[HSE06] dimolybdenum nitride (P-31m, #162): volume of the conventional unit cell (9 atoms) = 107.5 Å³, volume per atom = 11.94 Å³
[r²SCAN] Y2MoCrSi2C (Cm, #8): volume of the conventional unit cell (Z = 2) = 236.2 Å³